Calculated properties

[HSE] Y5Co4Cu (P4/mmm): enthalpy of formation = -0.3 eV per atom
[LAK] RbBaP (P63/mmc): enthalpy of formation = -0.8 eV per atom
[BEEF-vdW] Mo4Se5Te3 (P3m1): enthalpy of formation = -0.5 eV per atom
[PET-OMAD-S+D3(BJ) (machine-learned potential)] Ga2Al4P5As (Cm): enthalpy of formation = -0.4 eV per atom
[r²SCAN] ScAlGe2 (P4/mmm): enthalpy of formation = -0.3 eV per atom
[r2SCAN+rVV10] CoCd4Po5 (I-4): enthalpy of formation = -0.2 eV per atom
[PET-OMat-S (machine-learned potential)] Ca2PtP (Amm2): enthalpy of formation = -1.0 eV per atom
[r2SCAN+rVV10] V2O5 (I-42d): enthalpy of formation = -2.1 eV per atom; vs experimental value: V2O5 (Pmmn): formation enthalpy -373 kcal/mol (298 K)
[HSE06, corrected for spin-orbit coupling] β-PbF2: enthalpy of formation = -2.3 eV per atom; vs experimental value: formation enthalpy -675.99 kJ/mol, or -2.3354 eV/atom (beta, 298.15 K)
[r²SCAN] NbVRu3Ge2 (R3m): enthalpy of formation = -0.5 eV per atom
[vdW-DF-C09] PtNiCuAl3 (P3m1): enthalpy of formation = -0.6 eV per atom
[MS2] ThSi2 (P6/mmm): enthalpy of formation = -0.5 eV per atom; vs experimental value: formation enthalpy -174.1 kJ/mol, or -0.6015 eV/atom (hexagonal, 298 K)
[r2SCAN+rVV10] AgSbTe3 (R-3m): enthalpy of formation = 0.0 eV per atom
[r2SCAN+rVV10] CsLuS2 (P63/mmc): enthalpy of formation = -2.1 eV per atom
[r²SCAN] Sc2Ag2Al (Cmmm): enthalpy of formation = -0.3 eV per atom
[r²SCAN] SrHfO3 (P4/mbm): enthalpy of formation = -3.6 eV per atom; vs experimental value: SrHfO3 (monoclinic): formation enthalpy -1827 kJ/mol